Simulation summary

KAgTe in P63/mmc, element: Ag by PBEsol, harmonic -> frequency of the lowest optical phonon at the zone's centre by PBEsol (negative if imaginary) 37 cm⁻¹, highest phonon at Γ without the LO shift by PBEsol 147 cm⁻¹, lowest phonon among the waves that double the cell (negative if imaginary) by PBEsol 25 cm⁻¹, most imaginary phonon (negative, or 0 if there is none) by PBEsol 0 cm⁻¹, top of the phonon spectrum by PBEsol 165 cm⁻¹, mean phonon frequency by PBEsol 93 cm⁻¹
RbBaAs in P63/mmc, element: Ba by PBEsol, harmonic -> frequency of the lowest optical phonon at the zone's centre by PBEsol (negative if imaginary) 47 cm⁻¹, highest phonon at Γ without the LO shift by PBEsol 120 cm⁻¹, lowest phonon among the waves that double the cell (negative if imaginary) by PBEsol 12 cm⁻¹, most imaginary phonon (negative, or 0 if there is none) by PBEsol 0 cm⁻¹, top of the phonon spectrum by PBEsol 157 cm⁻¹, mean phonon frequency by PBEsol 82 cm⁻¹
Cs2KSb in F-43m, element: K by PBEsol, harmonic -> frequency of the lowest optical phonon at the zone's centre by PBEsol (negative if imaginary) 46 cm⁻¹, highest phonon at Γ without the LO shift by PBEsol 94 cm⁻¹, lowest phonon among the waves that double the cell (negative if imaginary) by PBEsol -2 cm⁻¹, top of the phonon spectrum by PBEsol 106 cm⁻¹
Cs2PoBr6 in Fm-3m, element: Cs by PBEsol, harmonic -> frequency of the lowest optical phonon at the zone's centre by PBEsol (negative if imaginary) 21 cm⁻¹, highest phonon at Γ without the LO shift by PBEsol 174 cm⁻¹, lowest phonon among the waves that double the cell (negative if imaginary) by PBEsol 19 cm⁻¹, most imaginary phonon (negative, or 0 if there is none) by PBEsol 0 cm⁻¹, top of the phonon spectrum by PBEsol 198 cm⁻¹, mean phonon frequency by PBEsol 75 cm⁻¹